Q: What does r²SCAN + SOC give for n-type conduction in AsAuO6Te (No. 163) (remark: The undoped crystal's own electrons and holes change the coefficient by 10 μV/K or more up to 10²⁰ per cm³ at 300 K, up to 10²⁰ at 600 K and up to 10²⁰ at 900 K, and the second set's often at heavier doping and lower temperature too. Those values, of which some even have their sign reversed, hang on the overlap, and on giving electrons and holes the same relaxation time. r2SCAN can close a real gap)?
A: The Seebeck coefficient at 900 K (doping 1e+18 per cm³) is -5 μV/K, the Seebeck coefficient at 900 K (doping 1e+19 per cm³) is -6 μV/K, the Seebeck coefficient at 900 K (doping 1e+20 per cm³) is -11 μV/K and the Seebeck coefficient at 900 K (doping 1e+21 per cm³) is -29 μV/K.

Q: What does HSE06 + SOC give for hole transport in CaGeZn (No. 194)?
A: The Seebeck coefficient at 900 K (doping 1e+18 per cm³) is -28 μV/K, the Seebeck coefficient at 900 K (doping 1e+19 per cm³) is -24 μV/K and the Seebeck coefficient at 900 K (doping 1e+20 per cm³) is 15 μV/K.

Task: estimate the HSE06 + SOC result for holes in YScTeO6 (P-31c) (remark: The holes are so heavy that they may hop rather than move in bands, which the calculation assumes).
Answer: Seebeck coefficient at 900 K (doping 1e+18 per cm³) 898 μV/K, Seebeck coefficient at 900 K (doping 1e+19 per cm³) 700 μV/K, Seebeck coefficient at 900 K (doping 1e+20 per cm³) 501 μV/K and Seebeck coefficient at 900 K (doping 1e+21 per cm³) 302 μV/K

Task: estimate the HSE06 + SOC result for n-type conduction in O8P2PbTi (No. 15).
Answer: Seebeck coefficient at 900 K (doping 1e+18 per cm³) -807 μV/K, Seebeck coefficient at 900 K (doping 1e+19 per cm³) -608 μV/K, Seebeck coefficient at 900 K (doping 1e+20 per cm³) -410 μV/K and Seebeck coefficient at 900 K (doping 1e+21 per cm³) -211 μV/K

Task: estimate the HSE06 + SOC result for n-type conduction in F2OTe (No. 4).
Answer: Seebeck coefficient at 900 K (doping 1e+18 per cm³) -726 μV/K, Seebeck coefficient at 900 K (doping 1e+19 per cm³) -528 μV/K, Seebeck coefficient at 900 K (doping 1e+20 per cm³) -332 μV/K and Seebeck coefficient at 900 K (doping 1e+21 per cm³) -148 μV/K

Q: What does HSE06 + SOC give for electrons in orthorhombic SiS2 (Ibam)?
A: The Seebeck coefficient at 900 K (doping 1e+18 per cm³) is -675 μV/K, the Seebeck coefficient at 900 K (doping 1e+19 per cm³) is -477 μV/K, the Seebeck coefficient at 900 K (doping 1e+20 per cm³) is -281 μV/K and the Seebeck coefficient at 900 K (doping 1e+21 per cm³) is -110 μV/K.

Q: What does HSE06 + SOC give for n-type conduction in AlH2Na3O9P2 (No. 12)?
A: The Seebeck coefficient at 900 K (doping 1e+18 per cm³) is -553 μV/K, the Seebeck coefficient at 900 K (doping 1e+19 per cm³) is -356 μV/K and the Seebeck coefficient at 900 K (doping 1e+20 per cm³) is -171 μV/K.

Task: estimate the HSE06 + SOC result for n-type conduction in cubic AlF6K2Li.
Answer: Seebeck coefficient at 900 K (doping 1e+18 per cm³) -561 μV/K, Seebeck coefficient at 900 K (doping 1e+19 per cm³) -364 μV/K and Seebeck coefficient at 900 K (doping 1e+20 per cm³) -178 μV/K

Q: What does r²SCAN + SOC give for n-type conduction in Ba2HfO4 (No. 139)?
A: The Seebeck coefficient at 900 K (doping 1e+18 per cm³) is -618 μV/K, the Seebeck coefficient at 900 K (doping 1e+19 per cm³) is -422 μV/K, the Seebeck coefficient at 900 K (doping 1e+20 per cm³) is -244 μV/K and the Seebeck coefficient at 900 K (doping 1e+21 per cm³) is -124 μV/K.

Q: What does r²SCAN + SOC give for holes in AsS2 (P-1)?
A: The Seebeck coefficient at 900 K (doping 1e+18 per cm³) is 761 μV/K, the Seebeck coefficient at 900 K (doping 1e+19 per cm³) is 562 μV/K, the Seebeck coefficient at 900 K (doping 1e+20 per cm³) is 365 μV/K and the Seebeck coefficient at 900 K (doping 1e+21 per cm³) is 171 μV/K.

Q: What does HSE06 + SOC give for hole transport in AgScSe2 (No. 164)?
A: The Seebeck coefficient at 900 K (doping 1e+18 per cm³) is 578 μV/K, the Seebeck coefficient at 900 K (doping 1e+19 per cm³) is 387 μV/K, the Seebeck coefficient at 900 K (doping 1e+20 per cm³) is 237 μV/K and the Seebeck coefficient at 900 K (doping 1e+21 per cm³) is 141 μV/K.

Q: What does HSE06 + SOC give for hole transport in calcium nitride (No. 12)?
A: The Seebeck coefficient at 900 K (doping 1e+18 per cm³) is 753 μV/K, the Seebeck coefficient at 900 K (doping 1e+19 per cm³) is 555 μV/K, the Seebeck coefficient at 900 K (doping 1e+20 per cm³) is 358 μV/K and the Seebeck coefficient at 900 K (doping 1e+21 per cm³) is 173 μV/K.

Task: estimate the r²SCAN + SOC result for electrons in La3BiO6 (R-3) (remark: The electrons are so heavy that they may hop rather than move in bands, which the calculation assumes).
Answer: Seebeck coefficient at 900 K (doping 1e+18 per cm³) -758 μV/K, Seebeck coefficient at 900 K (doping 1e+19 per cm³) -559 μV/K, Seebeck coefficient at 900 K (doping 1e+20 per cm³) -360 μV/K and Seebeck coefficient at 900 K (doping 1e+21 per cm³) -151 μV/K

Q: What does HSE06 + SOC give for holes in ThOSe (P4/nmm)?
A: The Seebeck coefficient at 900 K (doping 1e+18 per cm³) is 574 μV/K, the Seebeck coefficient at 900 K (doping 1e+19 per cm³) is 379 μV/K, the Seebeck coefficient at 900 K (doping 1e+20 per cm³) is 206 μV/K and the Seebeck coefficient at 900 K (doping 1e+21 per cm³) is 78 μV/K.

Q: What does HSE06 hybrid DFT give for holes in TbIr3B2 (P6/mmm)?
A: The Seebeck coefficient at 900 K (doping 1e+18 per cm³) is -14 μV/K, the Seebeck coefficient at 900 K (doping 1e+19 per cm³) is -14 μV/K, the Seebeck coefficient at 900 K (doping 1e+20 per cm³) is -14 μV/K and the Seebeck coefficient at 900 K (doping 1e+21 per cm³) is -13 μV/K.

Q: What does HSE06 + SOC give for hole transport in rocksalt potassium chloride?
A: The Seebeck coefficient at 900 K (doping 1e+18 per cm³) is 876 μV/K, the Seebeck coefficient at 900 K (doping 1e+19 per cm³) is 678 μV/K, the Seebeck coefficient at 900 K (doping 1e+20 per cm³) is 480 μV/K and the Seebeck coefficient at 900 K (doping 1e+21 per cm³) is 287 μV/K.

Task: estimate the r²SCAN + SOC result for hole transport in S4SiSn2 (No. 14).
Answer: Seebeck coefficient at 900 K (doping 1e+18 per cm³) 742 μV/K, Seebeck coefficient at 900 K (doping 1e+19 per cm³) 544 μV/K, Seebeck coefficient at 900 K (doping 1e+20 per cm³) 346 μV/K and Seebeck coefficient at 900 K (doping 1e+21 per cm³) 151 μV/K

Q: What does r²SCAN + SOC give for holes in PdSnSe4 (C2/m) (remark: The undoped crystal's own electrons and holes change the coefficient by 10 μV/K or more up to 10¹⁹ per cm³ at 300 K, up to 10¹⁹ at 600 K and up to 10²⁰ at 900 K, and the second set's often at heavier doping and lower temperature too. Those values, of which some even have their sign reversed, hang on the gap, and on giving electrons and holes the same relaxation time. r2SCAN usually makes a gap too narrow. HSE06 gives these bands a gap of 0.32 eV)?
A: The Seebeck coefficient at 900 K (doping 1e+18 per cm³) is -13 μV/K, the Seebeck coefficient at 900 K (doping 1e+19 per cm³) is 2 μV/K, the Seebeck coefficient at 900 K (doping 1e+20 per cm³) is 91 μV/K and the Seebeck coefficient at 900 K (doping 1e+21 per cm³) is 70 μV/K.

Task: estimate the HSE06 + SOC result for n-type conduction in BiMgO3 (No. 146).
Answer: Seebeck coefficient at 900 K (doping 1e+18 per cm³) -657 μV/K, Seebeck coefficient at 900 K (doping 1e+19 per cm³) -459 μV/K, Seebeck coefficient at 900 K (doping 1e+20 per cm³) -265 μV/K and Seebeck coefficient at 900 K (doping 1e+21 per cm³) -103 μV/K

Q: What does r²SCAN + SOC give for hole transport in Se3Si2Te (No. 8)?
A: The Seebeck coefficient at 900 K (doping 1e+18 per cm³) is 738 μV/K, the Seebeck coefficient at 900 K (doping 1e+19 per cm³) is 540 μV/K, the Seebeck coefficient at 900 K (doping 1e+20 per cm³) is 342 μV/K and the Seebeck coefficient at 900 K (doping 1e+21 per cm³) is 147 μV/K.

Task: estimate the HSE06 + SOC result for holes in Tl3AsO4 (P63).
Answer: Seebeck coefficient at 900 K (doping 1e+18 per cm³) 744 μV/K, Seebeck coefficient at 900 K (doping 1e+19 per cm³) 546 μV/K, Seebeck coefficient at 900 K (doping 1e+20 per cm³) 347 μV/K and Seebeck coefficient at 900 K (doping 1e+21 per cm³) 152 μV/K

Task: estimate the HSE06 hybrid DFT result for n-type conduction in CN2O2Sm2 (No. 164).
Answer: Seebeck coefficient at 900 K (doping 1e+18 per cm³) -683 μV/K, Seebeck coefficient at 900 K (doping 1e+19 per cm³) -486 μV/K, Seebeck coefficient at 900 K (doping 1e+20 per cm³) -297 μV/K and Seebeck coefficient at 900 K (doping 1e+21 per cm³) -142 μV/K

Q: What does HSE06 + SOC give for hole transport in Ba2NiO6Pt (No. 164)?
A: The Seebeck coefficient at 900 K (doping 1e+18 per cm³) is 812 μV/K, the Seebeck coefficient at 900 K (doping 1e+19 per cm³) is 614 μV/K, the Seebeck coefficient at 900 K (doping 1e+20 per cm³) is 415 μV/K and the Seebeck coefficient at 900 K (doping 1e+21 per cm³) is 215 μV/K.

Task: estimate the HSE06 + SOC result for hole transport in Bi2O2Se3Sr2 (No. 12).
Answer: Seebeck coefficient at 900 K (doping 1e+18 per cm³) 618 μV/K, Seebeck coefficient at 900 K (doping 1e+19 per cm³) 424 μV/K, Seebeck coefficient at 900 K (doping 1e+20 per cm³) 239 μV/K and Seebeck coefficient at 900 K (doping 1e+21 per cm³) 87 μV/K

Q: What does r²SCAN + SOC give for holes in ZnInGaO4 (Cmcm)?
A: The Seebeck coefficient at 900 K (doping 1e+18 per cm³) is 816 μV/K, the Seebeck coefficient at 900 K (doping 1e+19 per cm³) is 618 μV/K, the Seebeck coefficient at 900 K (doping 1e+20 per cm³) is 420 μV/K and the Seebeck coefficient at 900 K (doping 1e+21 per cm³) is 224 μV/K.

Q: What does r²SCAN + SOC give for hole transport in ullmannite-type IrSbSe?
A: The Seebeck coefficient at 900 K (doping 1e+18 per cm³) is 709 μV/K, the Seebeck coefficient at 900 K (doping 1e+19 per cm³) is 521 μV/K, the Seebeck coefficient at 900 K (doping 1e+20 per cm³) is 326 μV/K and the Seebeck coefficient at 900 K (doping 1e+21 per cm³) is 149 μV/K.

Task: estimate the r²SCAN + SOC result for n-type conduction in Cs2Pt3S4 (No. 69).
Answer: Seebeck coefficient at 900 K (doping 1e+18 per cm³) -785 μV/K, Seebeck coefficient at 900 K (doping 1e+19 per cm³) -586 μV/K, Seebeck coefficient at 900 K (doping 1e+20 per cm³) -388 μV/K and Seebeck coefficient at 900 K (doping 1e+21 per cm³) -190 μV/K

Task: estimate the r²SCAN + SOC result for n-type conduction in Cd(H2PO3)2·H2O (No. 2).
Answer: Seebeck coefficient at 900 K (doping 1e+18 per cm³) -708 μV/K, Seebeck coefficient at 900 K (doping 1e+19 per cm³) -510 μV/K, Seebeck coefficient at 900 K (doping 1e+20 per cm³) -311 μV/K and Seebeck coefficient at 900 K (doping 1e+21 per cm³) -113 μV/K

Task: estimate the HSE06 + SOC result for n-type conduction in BF4Ga (No. 62).
Answer: Seebeck coefficient at 900 K (doping 1e+18 per cm³) -690 μV/K, Seebeck coefficient at 900 K (doping 1e+19 per cm³) -492 μV/K, Seebeck coefficient at 900 K (doping 1e+20 per cm³) -298 μV/K and Seebeck coefficient at 900 K (doping 1e+21 per cm³) -128 μV/K

Q: What does HSE06 + SOC give for holes in SrLa3MgAlO8 (Amm2)?
A: The Seebeck coefficient at 900 K (doping 1e+18 per cm³) is 816 μV/K, the Seebeck coefficient at 900 K (doping 1e+19 per cm³) is 618 μV/K, the Seebeck coefficient at 900 K (doping 1e+20 per cm³) is 420 μV/K and the Seebeck coefficient at 900 K (doping 1e+21 per cm³) is 226 μV/K.

Q: What does r²SCAN + SOC give for electrons in K2PdF4 (C2/m) (remark: The electrons are so heavy that they may hop rather than move in bands, which the calculation assumes)?
A: The Seebeck coefficient at 900 K (doping 1e+18 per cm³) is -830 μV/K, the Seebeck coefficient at 900 K (doping 1e+19 per cm³) is -632 μV/K, the Seebeck coefficient at 900 K (doping 1e+20 per cm³) is -433 μV/K and the Seebeck coefficient at 900 K (doping 1e+21 per cm³) is -231 μV/K.

Task: estimate the r²SCAN + SOC result for hole transport in tin dioxide (No. 60).
Answer: Seebeck coefficient at 900 K (doping 1e+18 per cm³) 782 μV/K, Seebeck coefficient at 900 K (doping 1e+19 per cm³) 584 μV/K, Seebeck coefficient at 900 K (doping 1e+20 per cm³) 386 μV/K and Seebeck coefficient at 900 K (doping 1e+21 per cm³) 191 μV/K